First-principles data

* Al3Rh3Ni2PdZn3 in Imm2: DFT-PBEsol theoretical density 8.771 g/cm^3, mean NN distance 2.523 Å, lattice constant a 4.177 Å, unit-cell parameter b 12.53 Å, lattice constant c 5.857 Å, avg. distance from Pd to its 8 NNs 2.593 Å
* CsZnP in P4/nmm: DFT-r2SCAN theoretical density 4.72 g/cm^3, signed distance to the hull of all other phases (positive above) 39 meV atom⁻¹, atomization energy per atom 2.34 eV/atom
* 75.8HfO$_{2}$·13La$_{2}$O$_{3}$·11.2Lu$_{2}$O$_{3}$ glass: r2SCAN+rVV10 (remark: a learned potential made the glass) density (d) 8.548 g/cm^3, Young's modulus of elasticity 115.324 GPa, mean coordination of the cations 6.324, average bond length 2.217 Å, formation energy -3.750 eV/atom
* Fe$_{3}$P in I$\bar{4}$: DFT-r2SCAN theoretical density 7.25 g/cm^3, signed distance to the hull of all other phases (positive above) -25 meV atom⁻¹, atomization energy per atom 4.61 eV/atom, D(E$_{F}$) 0.49 per eV per atom; vs experiment: density 7.21 g/cm³ (X-ray)
* beta-Li$_{2}$BeSiO$_{4}$: DFT-r2SCAN theoretical density 2.72 g/cm^3, signed distance to the hull of all other phases (positive above) -36 meV atom⁻¹, atomization energy per atom 5.70 eV/atom; vs experiment: density 2.69 g/cm³ (liberite)
* amorphous Nb50Ta50 oxide: r2SCAN+rVV10 (remark: a learned potential made the glass) mass per unit volume 5.82 g/cm^3
* La3SbN2 in P-3m1: DFT-r2SCAN theoretical density 6.88 g/cm^3, signed distance to the hull of all other phases (positive above) 207 meV atom⁻¹, atomization energy per atom 5.35 eV/atom, D(E$_{F}$) 0.47 per eV per atom
* As2 Nb1 Ni1 Sr1 in I-4m2, no. 119: DFT-r2SCAN theoretical density 6.20 g/cm^3
* 84.9SnO$_{2}$·3.8Al$_{2}$O$_{3}$·3.8In$_{2}$O$_{3}$·7.5ZnO glass: r2SCAN+rVV10 (remark: a learned potential made the glass) density (d) 6.412 g/cm^3, Young's modulus of elasticity 127.975 GPa, mean coordination of the cations 5.675, average bond length 2.056 Å, formation energy -1.829 eV/atom
* Ga$_{10}$Ge$_{5}$Sb$_{5}$Te$_{80}$ glass: a learned potential mass per unit volume 5.595 g/cm^3, number density n 28.367 atoms/nm³, ⟨r⟩ 2.671
* Ca$_{3}$La$_{4}$O$_{9}$ in R3: DFT-r2SCAN theoretical density 4.88 g/cm^3
* Sr2Y2O5 in P21/m: DFT-r2SCAN theoretical density 5.21 g/cm^3, signed distance to the hull of all other phases (positive above) 60 meV atom⁻¹, atomization energy per atom 6.31 eV/atom
* Sr$_{3}$GdAl$_{8}$ in R3m: r2SCAN+rVV10 theoretical density 3.93 g/cm^3, signed distance to the hull of all other phases (positive above) 31 meV atom⁻¹, atomization energy per atom 3.68 eV/atom, D(E$_{F}$) 0.42 per eV per atom
* Sb$_{2}$O$_{5}$ in C2/c: DFT-r2SCAN theoretical density 6.65 g/cm^3, atomization energy per atom 4.17 eV/atom; vs experiment: density 6.7 g/cm³, cohesive energy 4.2 eV per atom
* CrHfF$_{6}$ in I4/mmm: r2SCAN+U theoretical density 4.14 g/cm^3
* glassy Fe$_{61}$Co$_{16}$Si$_{11}$B$_{12}$: DFT-r2SCAN (remark: a learned potential made the glass) mass per unit volume 7.28 g/cm^3
* Hg$_{2}$Cd$_{3}$ZnF$_{12}$ in Pmm2: r2SCAN+rVV10 theoretical density 7.43 g/cm^3, atomization energy per atom 3.21 eV/atom
* vaterite-type YBO$_{3}$ in C2/c: DFT-r2SCAN theoretical density 4.50 g/cm^3, signed distance to the hull of all other phases (positive above) -81 meV atom⁻¹, atomization energy per atom 7.11 eV/atom
* 35.4In$_{2}$O$_{3}$·40.3SiO$_{2}$·20.8ZnO·3.5Ga$_{2}$O$_{3}$ glass: r2SCAN+rVV10 (remark: a learned potential made the glass) density (d) 5.287 g/cm^3, Young's modulus of elasticity 102.034 GPa, mean coordination of the cations 4.902, average bond length 1.998 Å, formation energy -2.154 eV/atom
* Ge$_{10}$Te$_{90}$ glass: r2SCAN+rVV10 (remark: a learned potential made the glass) mass per unit volume 5.58 g/cm^3
* Al5As2P3 in R3m: DFT-r2SCAN theoretical density 2.923 g/cm^3, mean NN distance 2.392 Å, lattice constant a 3.930 Å, lattice constant c 48.13 Å, mean distance between the phosphorus site and the 4 closest atoms 2.389 Å
* amorphous La66Hf29Al5 oxide: r2SCAN+rVV10 (remark: a learned potential made the glass) density (d) 6.898 g/cm^3, Young's modulus of elasticity 86.814 GPa, mean coordination of the cations 6.346, average bond length 2.351 Å, formation energy -3.704 eV/atom
* ZnInAlTe$_{4}$ in P2/m: r2SCAN+rVV10 theoretical density 5.45 g/cm^3, signed distance to the hull of all other phases (positive above) 50 meV atom⁻¹, atomization energy per atom 3.05 eV/atom
* Ge2OF2 in C2/m: r2SCAN+rVV10 theoretical density 4.19 g/cm^3
* amorphous Fe82B13C5: DFT-r2SCAN (remark: a learned potential made the glass) density (d) 7.368 g/cm^3, ⟨CN⟩ 12.1, average bond length 2.489 Å, formation energy 0.093 eV/atom
* C$_{40}$H$_{24}$F$_{4}$N$_{2}$O$_{8}$Ru$_{2}$ in P$\bar{1}$: r2SCAN+rVV10 theoretical density 1.64 g/cm^3
* NbW$_{3}$S$_{4}$Se$_{4}$ in Imm2: r2SCAN+D3(BJ) theoretical density 7.681 g/cm^3, mean NN distance 2.456 Å, lattice constant a 3.273 Å, unit-cell parameter b 25.38 Å, lattice constant c 5.665 Å, mean distance between the niobium site and the 6 closest atoms 2.522 Å
* spinel ZnGa2O4 in Fd-3m: DFT-r2SCAN theoretical density 6.18 g/cm^3, signed distance to the hull of all other phases (positive above) -54 meV atom⁻¹, atomization energy per atom 4.66 eV/atom; vs experiment: density 6.1544 g/cm³
* CoPt$_{2}$ in I4$_{1}$/amd: DFT-r2SCAN theoretical density 17.5 g/cm^3
* BaYAuTe$_{3}$ in Cmcm: r2SCAN+rVV10 theoretical density 7.06 g/cm^3, signed distance to the hull of all other phases (positive above) -10 meV atom⁻¹, atomization energy per atom 4.44 eV/atom
* CsLa$_{3}$SnTe$_{3}$ in P2$_{1}$/m: r2SCAN+rVV10 theoretical density 5.61 g/cm^3, signed distance to the hull of all other phases (positive above) 18 meV atom⁻¹, atomization energy per atom 4.64 eV/atom
* Mg$_{2}$NiRh$_{5}$B$_{2}$ in P4/mbm: DFT-r2SCAN theoretical density 8.58 g/cm^3